{"formula": "BeO2", "sg": "Pa-3", "xc": "r2SCAN+D3(BJ)-ATM", "lowest q = 0 optical phonon frequency ν_opt (minus sign if imaginary) [cm⁻¹]": 360.8, "average ε∞": 3.542, "polarization-averaged long-wavelength refractive index": 1.882, "optical birefringence (extraordinary minus ordinary)": 0.000}
{"formula": "Cs4Na2Li2TeSe3", "sg": "Fmm2", "case": "at 1.5 GPa", "xc": "HSE06 hybrid DFT", "lowest q = 0 optical phonon frequency ν_opt (minus sign if imaginary) [cm⁻¹]": 45.08}